{"compound": "Li2PdH2", "space_group": "I4/mmm", "method": "vdW-DF-cx", "total magnetic moment per formula unit [μB]": 0.00}
{"compound": "NpZrC2", "space_group": "#166", "method": "r²SCAN", "net magnetic moment per f.u. [μB]": 0.00}
{"compound": "Pb2LuSbO6", "space_group": "R3", "method": "r²SCAN", "magnetic moment per formula unit [μB]": 0.00}
{"compound": "VGe3", "space_group": "#223", "method": "r2SCAN+rVV10", "remark": "another spin order may be lower", "magnetic moment [μB per formula unit]": 1.96}
{"compound": "Y2Zn17", "space_group": "#166", "method": "r²SCAN", "total spin moment [μB per formula unit]": 0.00}
{"compound": "Ga2VO4", "space_group": "#74", "method": "r2SCAN+U", "total spin moment [μB per formula unit]": 0.00}
{"compound": "Na3Tl3FeBr8", "space_group": "C2/m", "method": "r2SCAN+U+rVV10", "total spin moment per formula unit [μB]": 0.00}
{"compound": "LiBe2AlO4", "space_group": "#166", "method": "r²SCAN", "magnetic moment per formula unit [μB]": 0.00}
{"compound": "Ni2CoMoO6", "space_group": "#33", "method": "r2SCAN+U", "total magnetic moment [μB/formula unit]": 0.00}
{"compound": "TiWBC", "space_group": "Cmcm", "method": "r²SCAN", "total spin moment [μB per formula unit]": 0.00}
{"compound": "CaRhBi2", "space_group": "#63", "method": "r2SCAN+rVV10", "net magnetic moment per f.u. [μB]": 0.00}
{"compound": "Tl2Ba2CaCu2O8", "space_group": "I4/mmm", "method": "GGA-PBE", "net magnetisation [μB per formula unit]": 0.00}
{"compound": "Sr6Y2V4O15", "space_group": "#5", "method": "PBE+U", "magnetic moment per formula unit [μB]": 0.00}
{"compound": "LaCrPuO6", "space_group": "#163", "method": "r²SCAN", "total magnetic moment [μB per formula unit]": 5.00}
{"compound": "TiWSi2O8", "space_group": "#44", "method": "HISS", "remark": "another spin order may be lower", "magnetic moment per formula unit [μB]": 2.00}
{"compound": "Zr2B2S", "space_group": "#187", "method": "r2SCAN+rVV10", "net magnetic moment [μB/formula unit]": 0.00}
{"compound": "Mn2PAs", "space_group": "Pmn21", "method": "GGA-PBEsol", "remark": "another spin order may be lower", "total magnetic moment per formula unit [μB]": 2.90}
{"compound": "Nb2Bi", "space_group": "#139", "method": "r²SCAN", "total magnetic moment per formula unit [μB]": 0.00}
{"compound": "Ni9Si4B2", "space_group": "#121", "method": "r²SCAN", "magnetic moment per formula unit [μB]": 0.00}
{"compound": "EuLaPd2Sb2", "space_group": "#164", "method": "HISS", "remark": "another spin order may be lower", "net magnetic moment per f.u. [μB]": 7.00}
{"compound": "MnNi", "space_group": "#129", "method": "r²SCAN", "net magnetic moment [μB per formula unit]": 0.00}
{"compound": "SrCu3O4", "space_group": "Cmmm", "method": "r2SCAN+rVV10", "total spin moment [μB/formula unit]": 0.00}
{"compound": "GaWMoO6", "space_group": "#7", "method": "r2SCAN+U", "total spin moment per formula unit [μB]": 0.00}
{"compound": "Fe2Mn", "space_group": "#164", "method": "DFT-LDA", "remark": "another spin order may be lower", "net magnetic moment [μB per formula unit]": 4.20}
{"compound": "SrYSi4", "space_group": "#119", "method": "r²SCAN", "magnetic moment per formula unit [μB]": 0.00}
{"compound": "BaBiO3", "space_group": "Pm-3m", "method": "r2SCAN+rVV10", "magnetic moment per formula unit [μB]": 0.00}
{"compound": "Na2Cu2B12O21", "space_group": "#15", "method": "r²SCAN", "total magnetic moment per formula unit [μB]": 0.00}
{"compound": "Ba2Sr2La2Cu6O13", "space_group": "#42", "method": "r2SCAN+U", "total magnetic moment [μB per formula unit]": 0.00}
{"compound": "CoTiO4", "space_group": "#109", "method": "r2SCAN+U", "total magnetic moment [μB/formula unit]": 1.00}
{"compound": "Y2BiSe3I3", "space_group": "#59", "method": "r2SCAN+D4", "net magnetisation [μB per formula unit]": 0.00}
{"compound": "Cu4Ga", "space_group": "#87", "method": "r²SCAN", "total spin moment per formula unit [μB]": 0.00}
{"compound": "Sc5N7", "space_group": "#123", "method": "r²SCAN", "net magnetisation [μB per formula unit]": 0.00}